Simulation summary

At the r2SCAN+U level, LiCr2Mo3O12 (P-1) shows a V/N of 13.7 Å³ per atom. According to DFT-r2SCAN, Fe9Rh7 (Pm-3m, no. 221) has a V/N of 13.2 Å³ per atom. According to r2SCAN+rVV10, Pt2Ge3 (Pnma, no. 62) has a V/N of 17.4 Å³ per atom. At the DFT-r2SCAN level, Ni4PdZn5 (P4/mmm) shows a V/N of 12.0 Å³ per atom.